First-principles data

r2SCAN+U gives ZnNiTe3O8 (C2) a calculated energy band gap of 3.61 eV.
PBEsol+DMFT predicts that the (010) surface of Mn2Rh3Si (Cmmm) (6.3 Å film) has a calculated energy band gap of 0.00 eV.
HSE06 hybrid DFT predicts that Cd2CoF6 (P42/mnm) has a calculated energy band gap of 3.40 eV.
HSE06 hybrid DFT predicts that AgScSe2 (P-421m) has a calculated energy band gap of 1.37 eV.
r2SCAN meta-GGA gives Tl2AgAlF6 (Fm-3m) a calculated energy band gap of 3.51 eV.
HSE06 hybrid DFT predicts that IrTeSe2 (P1) has a calculated energy band gap of 0.39 eV.
Measurements on unstrained ZrB (cubic, Fm-3m) find a band gap of 0 eV (a metal, no gap). r2SCAN+SOC predicts that ZrB (Pnma) (fixed TiB cell) has a calculated energy band gap of 0.00 eV.
r2SCAN meta-GGA predicts that CuFeCrS4 (P4122) has a calculated energy band gap of 0.00 eV.
GW (G₀W₀@HSE06) gives Zn3CdO2S2 (C2) (+2% biaxial strain parallel to (001)) a calculated energy band gap of 2.50 eV.
vdW-DF-cx predicts that MnIrO4 (P21) (fixed MnCoO4 cell) has a calculated energy band gap of 0.00 eV.
PBEsol+D3(BJ) predicts that P2S3 (Pnma) has a calculated energy band gap of 0.68 eV.
GW (G₀W₀@r2SCAN) gives B2P2O7F2 (P1) a calculated energy band gap of 11.12 eV.
HSE06 hybrid DFT gives SnZn7S7Se (P3m1) a calculated energy band gap of 0.91 eV.
HSE06 hybrid DFT gives Ta3SiTe6 (Pnma) a calculated energy band gap of 0.00 eV.
rev-vdW-DF2+U gives Be3Hg2ZnS6 (P3m1) a calculated energy band gap of 0.31 eV.
mBEEF gives rhombohedral LaCuO3 (ε_[0001] = -2.4%, uniaxial) a calculated energy band gap of 0.00 eV.
r2SCAN meta-GGA gives Au2InGa2 (P63/mmc) a calculated energy band gap of 0.00 eV.
HSE06 hybrid DFT gives Eu3Sb5O12 (I-43m) a calculated energy band gap of 2.28 eV.
DD-r2SCANH with spin-orbit coupling predicts that Y4Ga4O11 (P1) has a calculated energy band gap of 3.47 eV.
Experiment gives unstrained GeBi2Te4 (trigonal, R-3m) a band gap of 0.19 eV. DSH predicts that GeBi2Te4 (R-3m) (-1% biaxial strain parallel to (10-10)) has a calculated energy band gap of 0.77 eV.
DD-RSH-CAM with spin-orbit coupling gives TlAlSiO4 (Pnma) a calculated energy band gap of 6.15 eV.
r2SCAN meta-GGA predicts that TiZrSSe3 (P3m1) (remark: doubtful: the gap is so narrow that the bands may be crossed or inverted) has a calculated energy band gap of 0.09 eV.
r2SCAN meta-GGA gives FePtCu2 (Pmm2) a calculated energy band gap of 0.00 eV.
r2SCAN meta-GGA gives TbH3 (Fm-3m) (remark: 4f levels left out) a calculated energy band gap of 0.00 eV.